{"compound": "α-B2O3", "space_group": "P3121", "method": "a fit to the RPA's screening (on r²SCAN's bands)", "inverse screening length μ [Å⁻¹]": 1.47}